Simulation summary

1. Ba3SrMg2Si4O14 [Cm], electrons: HSE06 with spin–orbit coupling Seebeck coefficient at 300 K and a carrier concentration of 1e+18 cm⁻³ -394 uV/K, Seebeck coefficient at 300 K and a carrier concentration of 1e+19 cm⁻³ -204 uV/K, Seebeck coefficient at 300 K and a carrier concentration of 1e+20 cm⁻³ -63 uV/K
2. (112) Y₄Hf₃O₁₂ surface [No. 2], top layer O, then O and 4 O, from the bulk band edges: r2SCAN surface ionisation energy 6.7 eV
3. rhombohedral RbHoS₂(11-20) on hexagonal molybdenum ditelluride (0001), lattice match 2: r2SCAN+rVV10 with HSE06 band edges (remark: 4f levels left out) hole barrier from RbHoS₂ into MoTe₂ -0.487 eV, electron barrier from MoTe₂ into RbHoS₂ 1.46 eV
4. Fe₃OF₇ [No. 9]: r2SCAN+U mean Bader atomic volume of iron 7.7 Å^3, mean Bader atomic volume of oxygen 15.7 Å^3, mean Bader atomic volume of fluorine 15.6 Å^3
5. SiTeH₂ [No. 8]: r2SCAN+rVV10 (remark: doubtful: it relaxed to a cell whose proportions differ from the given one's by over 8%) min. optical phonon freq. at Γ (imag. as negative) 92.73 cm⁻¹
6. Cd₆STe₅ [No. 21]: r2SCAN (remark: without LO-TO splitting) ω_max(Γ) 245 cm⁻¹
7. Zr₃Se [No. 63]: vdW-DF-cx theoretical energy band gap 0.0 eV
8. Rb₂IrCl₄F₂ [No. 12]: r2SCAN+rVV10 effective mass of electrons at an angle of 2° to the crystallographic a axis 4.0 m_0, electron effective mass along b 6.6 m_0
9. CsV2MoO8 [P-1]: r2SCAN+U crystallographic density D_x 3.48 g/cm3
10. NaClO₂ [No. 15]: r2SCAN theoretical minimum direct energy gap 2.95 eV
11. CoSn(SO4)2 [P-1]: r2SCAN+U energy separation to the next valence band of the same spin 0.21 eV
12. D022 TaNi₃ [No. 139], neutral missing Ta atom (VTa), Ta-rich: r2SCAN unrelaxed E_form 3.99 eV, net magnetic moment change Δμ 0.0 μ_B
13. LaPdAg [No. 189]: r2SCAN Fermi-level DOS projected onto La 5d orbitals (per eV per La atom) 0.90, Fermi-level DOS projected onto La 4f orbitals (per eV per La atom) 0.092, Fermi-level DOS projected onto Pd 4d orbitals (per eV per Pd atom) 0.10, Fermi-level DOS projected onto Ag 4d orbitals (per eV per Ag atom) 0.039
14. GeSi₄C₇ [No. 38]: LDA (remark: doubtful: it includes the strain energy of another functional's geometry) ΔE_f 1.0 eV per atom
15. orthorhombic magnesium dititanate (001) on orthorhombic AgCu₂PS₄(010): r2SCAN+rVV10 with HSE06 band edges hole barrier from MgTi₂O₅ into AgCu₂PS₄ -0.78 eV, electron barrier from AgCu₂PS₄ into MgTi₂O₅ 1.18 eV
16. Mg₇Zn₃Ni₅O₁₅ [No. 1]: r2SCANh theoretical energy band gap 4.3 eV
17. ZnMnF₆ [No. 148]: r2SCAN+U, from the elastic constants polycrystalline longitudinal sound velocity 4.43 km/s, polycrystalline shear wave velocity v_s 2.86 km/s, Debye characteristic temperature from elastic data 395 K
18. monolayer MoSi2N4 on Ag(110): r2SCAN+rVV10 rigid work of separation 0.427 J/m², interlayer distance 2.884 Å, contact work function 4.198 eV, sheet-induced vacuum level shift -0.635 eV
19. Cs₂MoS₄ [No. 62]: r2SCAN+rVV10 and r2SCAN electron Fröhlich coupling constant 3.36, electron polaron binding energy E_p 58 meV, polaronic electron mass 2.7 m_0, valence-band Fröhlich constant 4.33, polaronic binding energy of a hole 77 meV
20. YNi₄In [No. 216]: PBEsol+SOC electronic DOS in a window of about ±0.2 eV centered on the Fermi energy 0.691 states/eV per atom
21. InGaZnO₄ [No. 160], -1% biaxial strain in the (0001) plane: r2SCAN cell length a 3.286 Å, c-axis length 26.05 Å, crystallographic density D_x 6.419 g/cm3, average nearest-neighbour interatomic distance 1.982 Å, minimum first-shell coordination distance d_min of O 1.897 Å, distance from O to its farthest first-shell neighbor 2.187 Å [lab value: InGaZnO4 (R-3m): density 6.1 g/cm³ (single crystal, epitaxial film, X-ray reflectivity)]
22. amorphous Co66B18Hf16: r2SCAN (remark: a learned potential made the glass) mass density ρ_m 10.1 g/cm3
23. Ag2Mn(CO3)2 [R-3]: r2SCAN+U+rVV10 theoretical minimum direct energy gap 1.61 eV, theoretical band gap with SOC 1.55 eV
24. (100) CrFe₃Ir₄ surface [No. 139], 7.5 Å film: PBEsol (remark: doubtful) surface energy γ 3.2 J/m²
25. Rb4U3SnS12 [Im-3m]: r2SCAN+rVV10 convex hull distance ΔE_hull 84 meV/atom, crystal binding energy relative to isolated atoms 4.44 eV per atom, crystallographic density D_x 4.73 g/cm3, SOC-corrected formation energy -1.374 eV per atom
26. MgTaPt₂ [No. 123]: HISS theoretical energy band gap 0.0 eV
27. K₃YBi₂S₆ [No. 12]: r2SCAN+rVV10 shifted to the HSE06 gap lowest photon energy with direct absorption coefficient α_dir ≥ 1 μm⁻¹ 3.31 eV, theoretical absorption threshold measured from the band-gap energy 0.47 eV, lowest photon energy with direct absorption coefficient α_dir ≥ 10 μm⁻¹ 3.39 eV, absorption coefficient at 589 nm from direct transitions 0.00 per μm, ideal solar cell efficiency for a 0.5 μm thick absorber with direct absorption only 2.1 %
28. Mg₂InBi₂ [No. 127]: r2SCAN+rVV10 electronic density of states at the Fermi level N(E_F) 0.34 per eV per atom
29. Si₂N₂O [No. 36], pair made of a H interstitial defect and B substituting for Si (Hᵢ–B_Si): HSE06 (remark: B_Si–H_i(-2) is lower with its parts further apart; shallow levels aren't counted) most negative stable charge state -2 e
30. Ru2Ir3 [P21/m]: r2SCAN absorptive part of the interband relative permittivity at 3 eV 28, absorptive part of the interband relative permittivity at 5 eV 8.3
31. Ga₇Sn₆ [No. 166]: r2SCAN electronic density of states at the Fermi level N(E_F) 0.39 per eV per atom
32. Ba₂LaTaO₆ [No. 148]: PBEsol (remark: doubtful: two programs disagree under PBEsol) ε(0) 51 [lab value: Ba(La0.5Ta0.5)O3 (alloy): static permittivity 27.1 (ceramic, at 8.7 GHz)]